DFT results

Compound; Space group; Theory; Volume-normalised absorption cross-section of a small spherical particle in water over 400–700 nm [μm²/μm³]; Volume-normalised absorption cross-section of a small spherical particle in water over 700–1350 nm [μm²/μm³]
IrPd₂Al₄; Cmmm, #65; DFT (r2SCAN); 25; 7.0
VRhAu; Cmcm, #63; DFT (r2SCAN); 8.8; 3.3
HfNbSb; Pmmn, #59; DFT (r2SCAN); 12; 4.9
BaSrSb2As2; Pm; r²SCAN+rVV10; 16; 3.9
Ni₂SnTe₂; P6₃/mmc, #194; r²SCAN+rVV10; 17; 6.0
La2NiCu3Sn4; P-4m2; DFT (r2SCAN); 18; 6.7
NaSrAg₂Te₄; I4mm, #107; r²SCAN+rVV10; 22; 7.6
KBaBiPoO₆; P2₁/m, #11; DFT (r2SCAN); 13; 19
LaAgAuAl₂; I4̄m2, #119; DFT (r2SCAN); 28; 5.9
Zr₂MoRu; P4/mmm, #123; DFT (r2SCAN); 13; 5.3
Sc2Cu2Al; P4/mbm; DFT (r2SCAN); 21; 5.1
Pt₅GaSn; P4/mmm, #123; DFT (r2SCAN); 13; 3.4
Ba₅Sr₂In₅; R3̄m, #166; DFT (r2SCAN); 33; 6.6
Au₂In₃Sn; R3m, #160; DFT (r2SCAN); 8.6; 4.2
Sr2Zn2Si; C2/m; DFT (r2SCAN); 23; 6.7
MgZr₂Al₂; P4/mbm, #127; DFT (r2SCAN); 20; 4.5
Sr₃WN₃; P6₃/m, #176; DFT (r2SCAN); 9.0; 5.2
Cu₃Al; R3̄m, #166; DFT (r2SCAN); 25; 2.0
Nb₅Pd₄P₄; I4/m, #87; DFT (r2SCAN); 12; 4.3
YGaAl₂; Cmcm, #63; DFT (r2SCAN); 11; 5.6
TiV2Co; Immm; DFT (r2SCAN); 10; 3.6
AgTe2Se; R3m; r²SCAN+rVV10; 7.3; 1.8
FeNiRh; Imm2, #44; DFT (r2SCAN); 11; 3.5
Sc₅Zr₄Zn; P4/mmm, #123; DFT (r2SCAN); 18; 5.8